DFT results

When K2AgSb (Cmcm) is calculated with PET-OMAD-S (machine-learned potential), the volume of the unit cell is 528.6 Å³ and the number of atoms in the cell is 16.